formula & space group & functional & result \\
\hline
langasite-type barium niobium gallium silicate & - & DFT (r2SCAN) & unit-cell volume (23 atoms) 328.2 Å³; volume per atom 14.27 Å³ \\
chalcopyrite copper indium selenide & I4̄2d & DFT (r2SCAN) & unit cell volume 393.2 Å³; number of formula units Z 4 \\
HgCd3STe3 & P3m1 & DFT (PBEsol) & conventional cell volume 254.1 Å³; number of atoms in the cell 8 \\
RbNaIn₂Br₆ & R3 & r²SCAN+rVV10 & cell volume (hexagonal axes) 1029 Å³; number of atoms in the cell 30 \\
AuPd2Sn2 & Pmma & DFT (r2SCAN) & unit cell volume (Z = 2) 191.1 Å³; volume per atom 19.11 Å³ \\
SnSiO₄ & Cmmm & DFT (PBE) & volume of the unit cell 122.5 Å³; number of atoms in the cell 12 \\
TiTa₂Cr & P4/mmm & DFT (r2SCAN) & cell volume 64.56 Å³; number of formula units Z 1 \\
Ca₂Y₂HfCO₂N₂ & P4/nmm & DFT (r2SCAN) & cell volume 277.6 Å³; number of atoms in the cell 20; volume per atom 13.88 Å³ \\
famatinite-type InGa₃P₄ & - & PET-MAD-S 1.6 (machine-learned potential) & cell volume (16 atoms) 344.1 Å³ \\
TaV₃Cu₄ & Pmm2 & PET-OMat-S (machine-learned potential) & unit cell volume (Z = 1) 107.2 Å³ \\
RbNa(NO3)2 & R3m & DFT (r2SCAN) & conventional cell volume (hexagonal axes) 449.7 Å³; number of atoms in the cell 30 \\
CaIn₇Sn & Cm & DFT (r2SCAN) & cell volume 483.3 Å³; number of formula units Z 2; volume per atom 26.85 Å³ \\
LiZn(CO3)(OH) & Pmn21 & hybrid DFT (HSE06) & unit-cell volume (16 atoms) 169.6 Å³ \\
HfZrNi2Ge4 & P4mm & HSE12 & unit cell volume 127.3 Å³; number of formula units Z 1 \\
BiGa₂S₄ & P4/nnc & DFT (r2SCAN) & unit cell volume (28 atoms) 698.3 Å³ \\
HfZrMo₂C₄ & C2/m & DFT (PBEsol) & conventional cell volume 178.5 Å³; number of atoms in the cell 16; volume per atom 11.16 Å³ \\
Sr₅CdPb₃ & P6₃/mcm & DFT (r2SCAN) & unit cell volume (18 atoms) 648.2 Å³; volume per atom 36.01 Å³ \\
Cd₃O₂S & Cc & DFT (r2SCAN) & unit cell volume 451.0 Å³; number of formula units Z 4 \\
Pt6HfGe4 & P-6m2 & vdW-DF-cx & conventional cell volume 179.0 Å³; number of atoms in the cell 11 \\
CoPd₂Al₃ & P3̄m1 & DFT (PBEsol) & unit-cell volume (6 atoms) 79.33 Å³ \\
In₂SnI₄ & C2/m & PET-OMat-S (machine-learned potential) & cell volume V (14 atoms) 657.3 Å³ \\
Pt2GeSi & Pmc21 & DFT (PBE) & cell volume V 129.2 Å³; number of formula units Z 2 \\
Na₄MoWO₈ & F4̄3m & LAK & unit cell volume 741.1 Å³; number of formula units Z 4; volume per atom 13.23 Å³ \\
TaGe2 & Pnma & DFT (PBEsol) & unit cell volume 199.5 Å³; number of atoms in the cell 12; volume per atom 16.63 Å³ \\